Computed values

formula; space group; method; result
Th2C2Te; C2/c; r²SCAN; "conventional cell volume 438.6 Å³; number of atoms in the cell 20"
alpha-Zr; P63/mmc; PBE; "conventional cell volume 46.78 Å³; number of atoms in the cell 2"
NbSbO5; Imma; HSE06; "conventional cell volume 379.1 Å³; number of formula units Z 4"
LuSbI6; C2; r2SCAN+rVV10; "conventional cell volume 661.3 Å³; number of atoms in the cell 16"
davemaoite (CaSiO3); Pm-3m; HSE06; conventional cell volume (5 atoms) 45.40 Å³
Na2AuSb; Cmcm; r2SCAN+rVV10; "conventional cell volume 398.9 Å³; number of atoms in the cell 16; volume per atom 24.93 Å³"
VSeS; P-6m2; PBE+D3(BJ); conventional cell volume (Z = 4) 214.4 Å³
K2Ag2SnTe4; Ibam; r²SCAN; conventional cell volume (Z = 4) 1242 Å³
CdP6ON10; C2/m; r2SCAN+rVV10; "conventional cell volume 386.6 Å³; number of atoms in the cell 36"
HgCd3S2Te2; P3m1; SG4; "conventional cell volume 235.3 Å³; number of formula units Z 1; volume per atom 29.41 Å³"
CsAuCuCl3; Ama2; PBE+D4; "conventional cell volume 684.9 Å³; number of atoms in the cell 24"
B4CN4; R-3c; r²SCAN; conventional cell volume (hexagonal axes, 324 atoms) 3046 Å³